{"compound": "CuAl4Si", "space_group": "R-3m", "method": "PET-OMat-S (machine-learned potential)", "C44 [GPa]": 26.01, "Poisson's ratio νH in the Hill approximation": 0.331, "longitudinal acoustic velocity (polycrystalline average) [km/s]": 6.113, "aggregate shear-wave velocity VS [km/s]": 3.075, "θD from the mean sound velocity [K]": 399.3}
{"compound": "Li3TaSSe3", "space_group": "R3m", "method": "PET-MAD-S 1.6+D3(BJ) (machine-learned potential)", "C44 [GPa]": 10.85, "Poisson's ratio νH in the Hill approximation": 0.282, "longitudinal acoustic velocity (polycrystalline average) [km/s]": 2.358, "aggregate shear-wave velocity VS [km/s]": 1.299, "θD from the mean sound velocity [K]": 141.2}
{"compound": "YAsO3", "space_group": "R3m", "method": "MACE-MPA-0 (machine-learned potential)", "C44 [GPa]": 18.09, "Poisson's ratio νH in the Hill approximation": 0.361, "longitudinal acoustic velocity (polycrystalline average) [km/s]": 5.049, "aggregate shear-wave velocity VS [km/s]": 2.352, "θD from the mean sound velocity [K]": 301.1}
{"compound": "W2IrCo", "space_group": "I4/mmm", "method": "MACE-MPA-0 (machine-learned potential)", "C44 [GPa]": 184.3, "Poisson's ratio νH in the Hill approximation": 0.289, "longitudinal acoustic velocity (polycrystalline average) [km/s]": 5.376, "aggregate shear-wave velocity VS [km/s]": 2.926, "θD from the mean sound velocity [K]": 402.5}
{"compound": "Fe6GaCd", "space_group": "P4/mmm", "method": "DFT-PBEsol", "remark": "doubtful: the cell is unstable against strain in DFT", "C44 [GPa]": 124.1, "Poisson's ratio νH in the Hill approximation": 0.352}
{"compound": "B2Ga4As3Sb3", "space_group": "P3m1", "method": "DFT-PBEsol", "C44 [GPa]": 36.44, "Poisson's ratio νH in the Hill approximation": 0.293, "empirical Vickers hardness estimate [GPa]": 4.869, "longitudinal acoustic velocity (polycrystalline average) [km/s]": 4.469, "aggregate shear-wave velocity VS [km/s]": 2.420, "θD from the mean sound velocity [K]": 285.3}
{"compound": "K2MgCl2I2", "space_group": "I4/mmm", "method": "MACE-MPA-0 (machine-learned potential)", "C44 [GPa]": 7.92, "Poisson's ratio νH in the Hill approximation": 0.268, "longitudinal acoustic velocity (polycrystalline average) [km/s]": 3.200, "aggregate shear-wave velocity VS [km/s]": 1.801, "θD from the mean sound velocity [K]": 185.4}
{"compound": "Hf5IrIn4", "space_group": "P4/mmm", "method": "PET-OMat-S (machine-learned potential)", "C44 [GPa]": 68.88, "Poisson's ratio νH in the Hill approximation": 0.312, "longitudinal acoustic velocity (polycrystalline average) [km/s]": 3.702, "aggregate shear-wave velocity VS [km/s]": 1.936, "θD from the mean sound velocity [K]": 234.4}
{"compound": "LiHfIrSn", "space_group": "F-43m", "method": "AM05", "C44 [GPa]": 112.5, "Poisson's ratio νH in the Hill approximation": 0.275, "longitudinal acoustic velocity (polycrystalline average) [km/s]": 4.624, "aggregate shear-wave velocity VS [km/s]": 2.576, "θD from the mean sound velocity [K]": 337.1}
{"compound": "Cs2AgRhCl6", "space_group": "Fm-3m", "method": "DFT-PBEsol", "C44 [GPa]": 15.66, "Poisson's ratio νH in the Hill approximation": 0.324, "longitudinal acoustic velocity (polycrystalline average) [km/s]": 3.581, "aggregate shear-wave velocity VS [km/s]": 1.826, "θD from the mean sound velocity [K]": 208.1}
{"compound": "Ir3Ni3Ge2Si", "space_group": "P-62m", "method": "MACE-MPA-0 (machine-learned potential)", "C44 [GPa]": 76.91, "Poisson's ratio νH in the Hill approximation": 0.382, "longitudinal acoustic velocity (polycrystalline average) [km/s]": 4.818, "aggregate shear-wave velocity VS [km/s]": 2.108, "θD from the mean sound velocity [K]": 301.6}
{"compound": "ZrSiS", "space_group": "P4/nmm", "method": "DFT (r2SCAN)", "C44 [GPa]": 90.8, "C66 [GPa]": 129}